DFT results

compound; symmetry; system; theory; remark; result
tetragonal NbSi4Ta5; P4/m, No. 83; -; r2SCAN+D3(BJ); -; "near-Fermi-level density of states (DOS, window half-width ≈ 0.4 eV) 0.493 states/eV per atom; enthalpy of mixing ΔH_mix from the P4/mbm end members Nb3Si2 and Ta3Si2 8.026 meV per atom"
monoclinic C2N5Ti6Zr; Cm, No. 8; -3% axial strain in the [010] direction; SOGGA; -; near-Fermi-level density of states (DOS, window half-width ≈ 0.4 eV) 0.330 states/eV per atom
tetragonal NiPt2Y3; P4/mmm, No. 123; Cu substituting for Ni, 11.1% Cu doping; DFT-HSE06; doubtful: the k-mesh, or the interpolation on it, may be too coarse; near-Fermi-level density of states (DOS, window half-width ≈ 0.4 eV) 0.436 states/eV per atom
Ag4Sn; I4/m; -; DFT-HSE06; -; near-Fermi-level density of states (DOS, window half-width ≈ 0.4 eV) 0.229 states/eV per atom
Pd5SnP; P4/mmm; -; DFT-PBEsol; -; near-Fermi-level density of states (DOS, window half-width ≈ 0.4 eV) 0.406 states/eV per atom
monoclinic N5RuZr5; C2/m, No. 12; -; DFT-PBEsol; -; near-Fermi-level density of states (DOS, window half-width ≈ 0.4 eV) 0.544 states/eV per atom
Fe2Ru2Pt4Ni5; Cm; -; DFT-PBEsol; -; "near-Fermi-level density of states (DOS, window half-width ≈ 0.4 eV) 1.252 states/eV per atom; spin polarization near the Fermi level -8.08 %; maximum atom-resolved spin moment 2.801 μB"
Co2Al5; P63/mmc; Ge substituting for Al (next to 10 Al and 3 Co), 1 in 20; DFT (LDA); -; near-Fermi-level density of states (DOS, window half-width ≈ 0.4 eV) 0.292 states/eV per atom
orthorhombic Cr3Mn2Ta; Amm2, No. 38; -; HSE12s; -; near-Fermi-level density of states (DOS, window half-width ≈ 0.4 eV) 0.564 states/eV per atom
orthorhombic AsGaNSb; Pmm2, No. 25; -; SCAN+rVV10; doubtful; near-Fermi-level density of states (DOS, window half-width ≈ 0.4 eV) 0.289 states/eV per atom
orthorhombic HfPd2Pt; Cmcm, No. 63; neutral vacant Pd site, 32-atom supercell; DFT-PBEsol; -; near-Fermi-level density of states (DOS, window half-width ≈ 0.4 eV) 0.294 states/eV per atom
rhombohedral Al5CuNi2; R3m, No. 160; neutral vacant Ni site (12-fold site), 32-atom supercell; DFT-HSE06; -; near-Fermi-level density of states (DOS, window half-width ≈ 0.4 eV) 0.295 states/eV per atom
tetragonal Al3IrPt2; I4/mmm, No. 139; neutral antisite Ir on the Pt sublattice (next to 8 Al and 4 Ir), 24-atom supercell; DFT-PBEsol; -; near-Fermi-level density of states (DOS, window half-width ≈ 0.4 eV) 0.224 states/eV per atom
trigonal AsTe2Y3; P-3m1, No. 164; -; DFT-HSE06; -; near-Fermi-level density of states (DOS, window half-width ≈ 0.4 eV) 0.419 states/eV per atom
tetragonal AlCa3Mg2; P4/mmm, No. 123; -; DFT-HSE06; -; near-Fermi-level density of states (DOS, window half-width ≈ 0.4 eV) 0.568 states/eV per atom
tetragonal FeIr2Zr; P4/mmm, No. 123; -; DFT-HSE06; doubtful: the cell isn't fully relaxed; "near-Fermi-level density of states (DOS, window half-width ≈ 0.4 eV) 0.349 states/eV per atom; spin polarization near the Fermi level -67.54 %; maximum atom-resolved spin moment 3.579 μB"